DFT results

crystal	symmetry	case	method	remark	result
K3PrTm2Se6	C2/m	-	r²SCAN+rVV10 shifted to the HSE06 gap	4f levels left out	direct absorption edge (α = 1 μm⁻¹) 3.44 eV; calculated optical absorption onset relative to E_g 0.74 eV; direct absorption edge (α = 10 μm⁻¹) 3.59 eV; absorption coefficient at 589 nm from direct transitions 0.00 per μm; η_max of an ideal 0.5 μm thick solar cell (direct transitions only) 1.3 %
orthorhombic La2TiO5	-	-	hybrid DFT (HSE06)	-	calculated band-gap energy 5.12 eV
2H-WSe2	P63/mmc	+1.5% shear strain between [11-20] and [0001]	HSE06+D3	-	lowest zone-center optical phonon frequency (negative if imaginary) 19.77 cm^-1
ordered MgSe0.8S0.2	Cmc21, #36	(170) face	DFT (r2SCAN)	-	E_surf 0.53 J/m²